BaZnOS (Pca2_1, #29) by r2SCAN -> energy above the convex hull 96 meV/atom, cohesive energy 4.28 eV per atom, D_calc 4.93 g/cc
Zn5Ga6 (C2/m, #12) by r2SCAN -> mean Bader charge on zinc atoms 0.08 e, mean Bader charge on gallium atoms -0.07 e
Sr(AsF6)F (P-1) by r2SCAN -> Pugh's ductility index (B/G) 2.61, longitudinal speed of sound 3.60 km s⁻¹, transverse elastic wave velocity vt 1.81 km s⁻¹, average acoustic velocity 2.03 km s⁻¹, Debye temperature 252 K, glass limit of κ_lat 0.70 W m⁻¹ K⁻¹
Sr2Ti6O13 (C2/m, #12), O 1s, reference: IrO2, in space group 136 by r2SCAN -> core-level shift in the initial-state approximation -0.25 eV
bytízite (Cu3SbSe3) by r2SCAN -> electric field gradient Vzz at Sb -20.2 ×10²¹ V/m², η of the EFG at Sb 0.23, unsigned quadrupole coupling constant (QCC) of Sb 265 MHz, highest ν_NQR(Sb) 78.6 MHz
La8RhPd2 (C2/m, #12) by r2SCAN -> E_f -0.46 eV per atom
Hf2ZnGa (P4/mmm, #123) by PBEsol -> density of electronic states g(E) within roughly 0.2 eV on either side of the Fermi level 0.713 states/eV per atom, ⟨vF⟩ 3.683 10⁵ m/s, modulus of rigidity (Hill average) 50.78 GPa, Young's modulus E in the Hill approximation 133.7 GPa, c11 165.9 GPa, c12 97.92 GPa
TiO2, Ti vacancy diffusion, anatase, net charge -4 by RPA+ on HSE06's orbitals (remark: not checked against measurements) -> migration barrier for a nearest-neighbor hop of 3.05 Å 1.92 eV
SrCuSb (P6_3/mmc, #194), n-type carriers by r2SCAN + SOC (remark: The undoped crystal's own electrons and holes change the coefficient by 10 μV/K or more up to 10²⁰ per cm³ at 300 K, up to 10²⁰ at 600 K and up to 10²¹ at 900 K, and the second set's often at heavier doping and lower temperature too. Those values, of which some even have their sign reversed, hang on the overlap, and on giving electrons and holes the same relaxation time. r2SCAN can close a real gap. HSE06 gives these bands a gap of 0.23 eV) -> Seebeck coefficient at 900 K and a carrier concentration of 1e+18 cm⁻³ 15 uV/K, Seebeck coefficient at 900 K and a carrier concentration of 1e+20 cm⁻³ -70 uV/K, Seebeck coefficient at 900 K and a carrier concentration of 1e+21 cm⁻³ -176 uV/K
BaMnAs2O8 (100) surface (C2/m, #12), 8.1 Å thick film by SevenNet-0 (machine-learned potential) (remark: not the ground state) -> surface energy 1.24 J/m2
Rb2CO3 (P2_1/c, #14) by r2SCAN -> lattice parameter a 5.866 Å, cell length b 10.044 Å, c-axis lattice parameter 7.399 Å, lattice parameter β 98.32 degrees
KInSe (Cmcm) by HSE06 -> calculated min. direct gap 0.64 eV, calculated E_gap with SO coupling 0.58 eV
Sc2In3Al (Cmmm, #65) by r2SCAN -> plasma frequency 4.26 eV, rms band velocity at the Fermi level 5.57 ×10⁵ m/s, product of electrical resistivity ρ and carrier mean free path λ 16.6 ×10⁻¹⁶ Ω m², minimum plasma frequency 3.70 eV, plasma frequency along the direction where it is highest 4.96 eV, resistivity scaling figure of merit ρλ for the best axis 12.8 ×10⁻¹⁶ Ω m²
Fe3CrSn2(PO4)6 (R3, #146) by r2SCAN+U -> magnetization M 0.06 μ_B/atom
Zr2Rh2Au (P4/mbm, #127) by r2SCAN -> small-sphere absorption in water over the 400–700 nm range 12 μm²/μm³, small-sphere absorption in water over the 700–1350 nm range 6.0 μm²/μm³
Ag6AuBi (P-6m2, #187) by r2SCAN -> bare intraband plasma frequency ħω_p 5.32 eV, unscreened plasma energy (minimum over polarisation directions) 5.09 eV, Q_LSP (−ε′/ε″) at 633 nm 1.3, solar absorptance of an opaque sample 26 %, luminous transmittance T_lum for a 10 nm thin film 28 %, hyperbolic bandwidth 0.00 eV